Simulation summary

* La3NOS2 in C2/m, Se_S (6-fold site), sublattice concentration 1/8: r2SCAN (remark: doubtful: a label or description may not fit the structure that was computed) mean distance from the doped site to its 6 nearest neighbours 3.221 Å